Simulation summary

formula, space group, functional, result
Al5O6(BO3), Cmc21, r²SCAN, strongest Raman line 1020 cm-1; strongest Raman line percent of area 12; strongest Raman line efficiency 1.9 ×10⁻⁹ per cm per sr; total Raman efficiency 16 ×10⁻⁹ per cm per sr; mean electronic permittivity 2.58
TlBa2YF8, I-4m2, r²SCAN, hole mass (in the ab plane) 2.6 m_e
YBiRu2O7, Imma, r²SCAN, shear modulus 87.7 GPa; Young's modulus 228 GPa; Poisson ratio 0.30; density 7.56 g/cm³; hydrostatic bulk modulus 188 GPa; universal anisotropy index 0.02
RbBiSeS, R3m, r2SCAN shifted to the HSE06 gap+SOC, calculated onset above band gap 0.42 eV; onset of direct absorption at 10 per μm 2.02 eV; direct absorption at 589 nm 16 per μm; efficiency of an ideal solar cell 0.5 μm thick by direct absorption 19.5 %
CaY2O4, Cmcm, RS-DDH, calculated smallest direct gap 5.760 eV
Ca2GeS4, Fddd, r2SCAN+rVV10, hole mass (along a) 0.60 m_e; hole mass (along c) 1.5 m_e; hole mass (along b) 2.4 m_e
Tl2PuO2F4, C2/m, r²SCAN, electron mass (along b) 33 m_e
CaMg2F6, C2/m, r²SCAN, shear modulus 34.7 GPa; Young's modulus 89.7 GPa; Poisson ratio 0.29; density 2.87 g/cm³; hydrostatic bulk modulus 71.4 GPa; universal anisotropy index 1.3